Computed values

Task: estimate the r²SCAN result for the La-Pd-Bi compound LaPdBi [F4̄3m, cubic].
Answer: total magnetic moment 0.00 μB per formula unit

Q: What does r²SCAN give for UCuAsN [P4/nmm, tetragonal]?
A: The total magnetic moment is 1.09 μB/formula unit.

Task: estimate the r²SCAN result for Sc2C [Cmcm].
Answer: magnetic moment per formula unit 0.2 μB

Task: estimate the optPBE-vdW result for the copper chromium bromide Cu₂CrBr₆ [R3, rhombohedral] (remark: another spin order may be lower).
Answer: total spin moment 2.07 μB per formula unit

Q: What does PBEsol give for the lithium platinum hydride Li₂PtH₆ [Fm3̄m, cubic]?
A: The M_tot is 0.00 μB per formula unit.

Q: What does r2SCAN+rVV10 give for CsRh2Sb2 [I4/mmm]?
A: The magnetic moment is 0.00 μB/formula unit.

Task: estimate the r²SCAN result for the neodymium cobalt gallium hydride NdCoGaH [P4/nmm, tetragonal] (remark: 4f moments left out).
Answer: net magnetic moment 0.00 μB per formula unit

Q: What does LDA give for the Fe-Pt-Pd-Ir compound Fe₆PtPdIr₂ [P4mm, tetragonal] (remark: not the ground state)?
A: The net magnetic moment is 13.94 μB/formula unit.